First-principles data

Calculations on cubic AuRuTaMg (space group F-43m, #216) with DFT-LDA yield a conventional cell volume (Z = 4) of 251.8 Å³.

Calculations on orthorhombic Al4BiSe5 (space group Pmm2, #25) with r2SCAN+rVV10 yield a conventional cell volume (20 atoms) of 523.8 Å³ and a volume per atom of 26.19 Å³.

With GGA-PBEsol, we obtain for Hf6NbCr2In3 (space group Cmmm) a conventional cell volume of 459.2 Å³ and a number of atoms in the cell of 24.

With MACE-MPA-0 (machine-learned potential), we obtain for rhombohedral MoTiN2 (space group R-3m, #166) a conventional cell volume (hexagonal axes) of 118.9 Å³ and a number of formula units Z of 3.

Calculations on tetragonal NbBa2BiO6 (space group P4/mmm, #123) with r2SCAN meta-GGA yield a conventional cell volume (10 atoms) of 158.0 Å³.

Calculations on tetragonal BiIn3Te2 (space group I4/mmm, #139) with optB88-vdW yield a conventional cell volume (Z = 2) of 381.2 Å³.

With r2SCAN meta-GGA, we obtain for cubic CoCrTi2 (space group Fm-3m, #225) a conventional cell volume of 225.3 Å³, a number of atoms in the cell of 16 and a volume per atom of 14.08 Å³.

With r2SCAN+U, we obtain for monoclinic Mg3Cu2O5 (space group C2/m, #12) a conventional cell volume (Z = 2) of 203.0 Å³ and a volume per atom of 10.15 Å³.